1. Sr3Sn2S7 [Pbam]: r²SCAN electron effective mass along the c axis 0.19 m0, m_e* along a 0.23 m0, electron effective mass along b 0.26 m0
2. Ca2PbGeCl8 [P2/m]: r²SCAN+rVV10 electron effective mass along b 0.35 m0, electron m* at 10° relative to the c axis 1.0 m0, CB effective mass m_e* at 10° from the a* direction 8.0 m0
3. TlCo2CrCl8 [R-3]: r²SCAN+U+rVV10 in-plane electron effective mass m*_ab 6.1 m0, electron effective mass along the c axis 2.6 m0
4. CdI2 [P-3m1, #164]: r²SCAN+rVV10 in-plane electron effective mass m*_ab 0.46 m0, electron effective mass along the c axis 1.4 m0
5. C10H12O4 [P-1, #2]: r²SCAN+rVV10 CB effective mass m_e* at 23° from the a* direction 0.72 m0, electron effective mass at 6° from [1−11] 3.0 m0, m_e* at 26° from the (010) plane normal 21 m0
6. Cs6TiS4 [P63mc, #186]: r²SCAN+rVV10 in-plane electron effective mass m*_ab 5.5 m0, electron effective mass along the c axis 2.5 m0
7. C12H17Cl2N2O3Re [P1]: r²SCAN+rVV10 electron effective mass at 4° from [011] 5.7 m0, CB effective mass m_e* at 4° from the a* direction 43 m0
8. La2CoCrO6 [P21/c, #14]: r²SCAN+U m_e* along a 1.4 m0, electron effective mass along b 1.6 m0, effective electron mass along c* 2.2 m0
9. K2HgGeO4 [I-4, #82]: r²SCAN in-plane electron effective mass m*_ab 0.46 m0, electron effective mass along the c axis 0.47 m0
10. hexagonal CsMnF3 [P63/mmc, #194]: r²SCAN+U in-plane electron effective mass m*_ab 0.48 m0, electron effective mass along the c axis 0.47 m0
11. Ba3UN4 [Fmm2]: r²SCAN electron effective mass along b 2.8 m0, m_e* along a 6.5 m0, electron effective mass along the c axis 9.0 m0
12. MgGeBr4 [R-3m, #166]: r²SCAN+rVV10 in-plane electron effective mass m*_ab 0.30 m0, electron effective mass along the c axis 3.0 m0
13. CsScPuBr6 [C2, #5]: r²SCAN+rVV10 m_e* along a 7.8 m0, electron effective mass along b 9.9 m0
14. K2TcBr2Cl4 [C2/m, #12]: r²SCAN+rVV10 electron effective mass along b 1.9 m0, electron effective mass along the c axis 2.4 m0
15. Rb2NbOCl5 [I4mm, #107]: r²SCAN+rVV10 in-plane electron effective mass m*_ab 1.2 m0
16. LaBS3 [Pna21, #33]: r²SCAN electron effective mass along the c axis 2.2 m0, m_e* along a 2.4 m0, electron effective mass along b 4.6 m0